Calculated properties

Nb12SnGe2Te [Fm-3]; DFT-r2SCAN; highest magnetic moment on any atom 0.05 μ_B; J_s 0.04 T; magnitude of the spin polarisation of the Fermi-level density of states 23 %
PaCo3B2 [P6/mmm]; DFT-PBE; highest magnetic moment on any atom 0.25 μ_B; J_s 0.07 T; magnitude of the spin polarisation of the Fermi-level density of states 15 %; FM stabilisation energy against the most favourable competing order 5 meV per magnetic atom
CuF4 [Fdd2]; r2SCAN+rVV10; highest magnetic moment on any atom 0.55 μ_B; J_s 0.00 T; FM stabilisation energy against the most favourable competing order -4 meV per magnetic atom
Rb2KMoF6 [Fm-3m]; r2SCAN+U (remark: the magnetic order is undecided); highest magnetic moment on any atom 1.73 μ_B; J_s 0.19 T; FM stabilisation energy against the most favourable competing order 0.0 meV per magnetic atom
MgMn2(BO3)2 [P2_12_12]; r2SCAN+U; highest magnetic moment on any atom 4.24 μ_B; J_s 0.00 T; FM stabilisation energy against the most favourable competing order -14 meV per magnetic atom
Cr2O3F [Cc]; r2SCAN+U+rVV10; highest magnetic moment on any atom 2.13 μ_B; J_s 0.98 T; magnitude of the spin polarisation of the Fermi-level density of states 100 %; FM stabilisation energy against the most favourable competing order 50.7 meV per magnetic atom
ordered UAs0.5P0.5 [P2/m]; DFT-r2SCAN; highest magnetic moment on any atom 2.38 μ_B; magnitude of the spin polarisation of the Fermi-level density of states 59 %
Rb2CrVCl6 [I4/mmm]; r2SCAN+rVV10; highest magnetic moment on any atom 3.40 μ_B; J_s 0.00 T; FM stabilisation energy against the most favourable competing order -39.8 meV per magnetic atom